Calculated properties

Compound	Space group	Method	Reflectivity for light of wavelength 450 nm [%]	Reflectivity for light of wavelength 550 nm [%]	Reflectivity for light of wavelength 633 nm [%]	Reflectivity for light of wavelength 650 nm [%]
carbon	Fmmm	r2SCAN+rVV10	23	24	25	25
Al2Ta3TiC2	P3m1	r²SCAN	43	42	50	52
PaHSeI	R3m	r2SCAN+rVV10	30	25	22	22
Y5Rh4Ir	P4/mmm	r²SCAN	31	46	58	60
Ga2RhNb	P4/mmm	r²SCAN	45	54	53	53
SnGa2In8	C2/m	r²SCAN	88	88	88	88
Zn5HfSc2	I4/mmm	r²SCAN	50	53	54	54
RhNi7	Fm-3m	r²SCAN	73	71	69	69
AlMnY2C	P4/mmm	r²SCAN	50	49	48	47
IrRhRuV	Pmmm	r²SCAN	74	72	69	68
AlAu4Ba2Ge3	P-4m2	r²SCAN	49	50	51	51
Au2AgPt	Cm	r²SCAN	53	57	62	63
AuAg5Mg4	C2/m	r²SCAN	77	73	74	75
HfMg	Pmmn	r²SCAN	58	60	60	61
PtPdCa2Ge4	Amm2	r²SCAN	45	46	44	44
HfY2CaAs4	P2/m	r²SCAN	37	40	39	39